First-principles data

We ran r2SCAN+rVV10 on cubic Yb₂ZnSe₄ (Fd3̄m) and found that its E_f is -1.53 eV atom⁻¹.

We ran PET-OMat-S (machine-learned potential) on CaRhGeN (P4/nmm) and found that its E_f is -0.74 eV atom⁻¹.

We ran MACE-MPA-0 (machine-learned potential) on MoAs (P-6m2) and found that its E_f is -0.20 eV atom⁻¹.

When MoGa2 (Cmcm) is calculated with r²SCAN, the E_f is -0.18 eV atom⁻¹.

When Cs2AgVS4 (Fddd) is calculated with vdW-DF-cx, the E_f is -1.04 eV atom⁻¹.

When trigonal Mg₆Ir₂Pd (P3̄m1) is calculated with r²SCAN, the E_f is -0.42 eV atom⁻¹.

We ran r²SCAN on rhombohedral Ba₃Mo₂O₉ (R3̄c) and found that its E_f is -2.79 eV atom⁻¹.

We ran r²SCAN on Sr3Ag2Sn (Cmmm) and found that its E_f is -0.42 eV atom⁻¹.

When rhombohedral Na₃SnCl₆ (R3) is calculated with r2SCAN+rVV10, the E_f is -1.72 eV atom⁻¹.

We ran r²SCAN on V3CrRh (C2/m) and found that its E_f is -0.16 eV atom⁻¹.

We ran r²SCAN on rhombohedral ordered TiGa₀.₅Al₁.₅ (R3̄m) and found that its E_f is -0.41 eV atom⁻¹.

We ran r2SCAN+rVV10 on monoclinic Sr₂OIBr (C2/m) and found that its E_f is -2.53 eV atom⁻¹.

We ran r²SCAN on PdHgF6 (R-3) and found that its E_f is -1.54 eV atom⁻¹.

We ran r2SCAN+rVV10 on monoclinic CrSnS₂ (P2₁/m) and found that its E_f is -0.76 eV atom⁻¹.

When hexagonal Hf₆Sb₂As (P6̄2m) is calculated with HSE06, the E_f is -0.66 eV atom⁻¹.

When hexagonal PuPdPb (P6₃/mmc) is calculated with r²SCAN, the E_f is -0.57 eV atom⁻¹.

We ran r²SCAN on tetragonal Rb₄IrO₄ (I4/m) and found that its E_f is -1.34 eV atom⁻¹.

When cubic Zr₆AgAu (Pm3̄) is calculated with r²SCAN, the E_f is -0.19 eV atom⁻¹.

When Y3CuSnSe7 (P63) is calculated with r²SCAN, the E_f is -1.50 eV atom⁻¹.

When rhombohedral CdTi₂Si (R3̄m) is calculated with LDA, the E_f is -0.14 eV atom⁻¹.

We ran r2SCAN+rVV10 on AgCuBrCl2 (P-1) and found that its E_f is -0.62 eV atom⁻¹.

We ran SevenNet-0 (machine-learned potential) on cubic MoNi₇ (Fm3̄m) and found that its E_f is -0.08 eV atom⁻¹.

We ran r²SCAN on monoclinic Li₃Mg₂AuO₆ (C2/m) and found that its E_f is -1.87 eV atom⁻¹.

When K3MoO5 (C2/c) is calculated with r2SCAN+U, the E_f is -1.90 eV atom⁻¹.

When tetragonal BeCdGe₂P₄ (I4̄) is calculated with r²SCAN, the E_f is -0.21 eV atom⁻¹.

When cubic MgYPdRh (F4̄3m) is calculated with SevenNet-l3i5 (machine-learned potential), the E_f is -0.76 eV atom⁻¹.

When monoclinic Sc₆C₂AsS₃ (C2/m) is calculated with r²SCAN, the E_f is -1.63 eV atom⁻¹.

When rhombohedral AgAl₄ (R3̄m) is calculated with r²SCAN, the E_f is -0.01 eV atom⁻¹.

When CuMgMo2N3 (P-3m1) is calculated with r²SCAN, the E_f is -0.69 eV atom⁻¹.

We ran r²SCAN on CaCuF6 (C2/m) and found that its E_f is -2.37 eV atom⁻¹.

When CsK2As (Fm-3m) is calculated with r2SCAN+rVV10, the E_f is -0.48 eV atom⁻¹.

We ran r²SCAN on K4RhO4 (C2/m) and found that its E_f is -1.33 eV atom⁻¹.